{"formula": "tetragonal YCo2B2C", "sg": "I4/mmm, tetragonal", "xc": "DFT-r2SCAN", "current spin polarization P (majority minus minority) [%]": 0.00, "smallest principal value of the plasma frequency tensor [eV]": 2.69, "maximum plasma frequency over all directions [eV]": 3.41, "resistivity scaling figure of merit ρ_0 × λ [10⁻¹⁶ Ω m²]": 16.5, "ρλ along the best axis [10⁻¹⁶ Ω m²]": 14.6, "ρλ figure of merit along the least favorable axis [10⁻¹⁶ Ω m²]": 22.4}
{"formula": "trigonal Ge2SbO6", "sg": "P-31m, trigonal", "xc": "r2SCAN+rVV10", "current spin polarization P (majority minus minority) [%]": 0.00, "√⟨v_F²⟩ [10⁵ m/s]": 4.56, "smallest principal value of the plasma frequency tensor [eV]": 2.87, "resistivity scaling figure of merit ρ_0 × λ [10⁻¹⁶ Ω m²]": 23.5, "ρλ along the best axis [10⁻¹⁶ Ω m²]": 18.3, "ρλ figure of merit along the least favorable axis [10⁻¹⁶ Ω m²]": 27.4}